r2SCAN predicts that Sr2Ca6Pd (space group Fm-3m) has a rigidity modulus of 9.4 GPa, an elastic modulus of 23.9 GPa, a Poisson's ratio of 0.28, a crystallographic density Dx of 2.30 g/cc, an inverse volume compressibility of 17.7 GPa and a universal anisotropy index A^U of 1.3.

optPBE-vdW predicts that CaP2O6 (space group C2/m) has a hole eff. mass (directional harmonic avg.) of 2.178 m0.

HSE06 predicts that Nb3Mo2WB6 (space group C2) has a calculated band gap Eg of 0.00 eV.

r2SCAN predicts that Pd4SbTe (space group Cmc21) has a D(EF) of 0.35 per eV per atom.

r2SCAN gives Ca2Pd2Sn (space group Fdd2) a second-order elastic constant C11 of 90.9 GPa, a second-order elastic constant C12 of 47.6 GPa, a second-order elastic constant C13 of 44.3 GPa, a second-order elastic constant C22 of 75.2 GPa, a second-order elastic constant C23 of 50.6 GPa and a second-order elastic constant C33 of 93.9 GPa.

PBEsol predicts that RuPt3 (space group Pm-3m) has a V/N of 14.6 Å^3/atom.

r2SCAN gives ThNi2Si2 (space group I4/mmm) a D(EF) with spin-orbit interaction of 0.51 per eV per atom.

HSE06 + SOC gives 3R-MoS2 (space group R3m) an undoped a-axis Seebeck coefficient at 900 K of -151 uV/K and an intrinsic Seebeck coefficient along the c axis at 900 K of 331 uV/K.

MS-PBEl predicts that Ti2AgAl3 (space group P3m1) has a density of states N(E) averaged over approximately EF ± 0.2 eV of 0.637 states/eV per atom.

PBEsol gives CrP4 (space group Immm) a ΔEf of 0.06 eV atom⁻¹.

HSE06 gives AgNbS3 (space group Cmcm) a calculated smallest direct gap of 0.63 eV, a calculated electronic band gap Eg with SOC included of 0.28 eV and a calculated spin-orbit-corrected direct band-gap energy of 0.63 eV.

r²SCAN+rVV10 predicts that MnGaSn2S5 (space group Cmc21) has a monolayer IP of 5.84 eV, a monolayer electron affinity of 4.99 eV, a layer thickness z_max − z_min from atomic coordinates of 13.26 Å, a centre-to-centre layer separation in the crystal of 9.05 Å and a minimum interlayer atom–atom distance of 3.16 Å.